DFT results

Crystal, Symmetry, Case, Method, Result
RuPd, P4/nmm, -, PBEsol+SOC, "near-Fermi-level density of states (DOS, window half-width ≈ 0.2 eV) 1.053 states/eV per atom; mean carrier speed at the Fermi energy 4.425 10⁵ m/s"
Al3Ru2Nb, P4/mmm, shear strain of +2.25% between the [001] and [100] directions, TPSS, "near-Fermi-level density of states (DOS, window half-width ≈ 0.2 eV) 0.705 states/eV per atom"